Task: estimate the DFT-LDA result for orthorhombic Y3GaO6 in Cmc21, No. 36.
Answer: unit cell volume 507.2 Å³, number of atoms in the cell 40 and volume per atom 12.68 Å³

Task: estimate the PBE+D3 result for tetragonal Rb6BiAs in P4/mmm, No. 123.
Answer: unit cell volume (Z = 1) 341.4 Å³

Q: What does DFT (r2SCAN) give for orthorhombic ScMn2GeC in Cmcm, No. 63?
A: The unit cell volume (20 atoms) is 275.8 Å³.

Q: What does DFT (PBEsol) give for ScNi2In in Fm-3m?
A: The conventional cell volume is 236.4 Å³, the number of atoms in the cell is 16 and the volume per atom is 14.78 Å³.

Task: estimate the HSE06+D3 result for tetragonal HgSnAs2 in I-42d, No. 122.
Answer: cell volume V 435.5 Å³ and number of atoms in the cell 16

Task: estimate the MACE-MPA-0 (machine-learned potential) result for tetragonal V2AuCu in P4/mmm, No. 123.
Answer: cell volume V 56.96 Å³, number of atoms in the cell 4 and volume per atom 14.24 Å³

Q: What does DFT (r2SCAN) give for trigonal Fe2VS4 in P-3m1, No. 164?
A: The unit-cell volume (Z = 1) is 137.8 Å³.

Q: What does DFT (PBEsol) give for orthorhombic LaY3 in Cmcm, No. 63?
A: The volume of the unit cell is 515.7 Å³ and the number of formula units Z is 4.

Q: What does DFT-LDA give for monoclinic PS2 in C2/m, No. 12?
A: The volume of the conventional unit cell (Z = 4) is 210.1 Å³ and the volume per atom is 17.51 Å³.

Task: estimate the DFT-LDA result for orthorhombic CuGeO3 (remark: not the ground state; doubtful).
Answer: volume of the conventional unit cell (Z = 2) 114.1 Å³

Task: estimate the N12 result for cubic Ti6InSn in Pm-3, No. 200.
Answer: conventional cell volume 139.2 Å³, number of atoms in the cell 8 and volume per atom 17.40 Å³

Task: estimate the DFT-LDA result for cubic Ti6Ga2O in Fm-3m, No. 225.
Answer: cell volume V 504.0 Å³, number of formula units Z 4 and volume per atom 14.00 Å³

Task: estimate the PET-OMat-S (machine-learned potential) result for rhombohedral Hf2Mo2N3 in R3m, No. 160.
Answer: volume of the unit cell (hexagonal axes) 258.6 Å³ and number of atoms in the cell 21

Q: What does DFT (r2SCAN) give for monoclinic ZrB8 in Cm, No. 8?
A: The cell volume V (144 atoms) is 1181 Å³ and the volume per atom is 8.200 Å³.

Task: estimate the DFT (PBEsol) result for cubic LiI in Fm-3m, No. 225.
Answer: unit cell volume (8 atoms) 205.6 Å³ and volume per atom 25.70 Å³

Task: estimate the DFT (r2SCAN) result for ordered Hf0.5Zr0.5O2 in P21, No. 4.
Answer: volume of the unit cell 135.1 Å³ and number of atoms in the cell 12

Q: What does SCAN+rVV10 give for monoclinic BaRu2S4O2 in C2, No. 5?
A: The unit-cell volume is 360.3 Å³ and the number of atoms in the cell is 18.

Q: What does r2SCAN+rVV10 give for Mo8Cr in I4/mmm?
A: The unit cell volume is 271.7 Å³ and the number of formula units Z is 2.

Q: What does SevenNet-l3i5 (machine-learned potential) give for cubic Ag4PbBi in F-43m, No. 216?
A: The conventional cell volume is 535.1 Å³ and the number of atoms in the cell is 24.

Q: What does PET-OMAD-S (machine-learned potential) give for trigonal SnPb2SSe2 in P-3m1, No. 164?
A: The unit cell volume is 161.0 Å³ and the number of atoms in the cell is 6.

Task: estimate the hybrid DFT (HSE06) result for orthorhombic Na2PtSe2 in Cmc21, No. 36.
Answer: conventional cell volume 455.2 Å³ and number of atoms in the cell 20

Q: What does MS2 give for tetragonal Cu5AgP in P4/mmm, No. 123?
A: The conventional cell volume (Z = 1) is 89.94 Å³.

Task: estimate the r2SCAN+SOC result for NbCuAl in P4/nmm.
Answer: unit-cell volume 91.99 Å³, number of formula units Z 2 and volume per atom 15.33 Å³

Task: estimate the r2SCAN+rVV10 result for cubic Cs2KSbBr6 in Fm-3m, No. 225.
Answer: volume of the unit cell 1584 Å³, number of atoms in the cell 40 and volume per atom 39.60 Å³